LaMg2Ag3 [P4/mmm] by DFT (r2SCAN) -> modulus of the magnesium nuclear quadrupole coupling e²Qq/h 1.63 MHz, highest ν_NQR(Mg) 0.488 MHz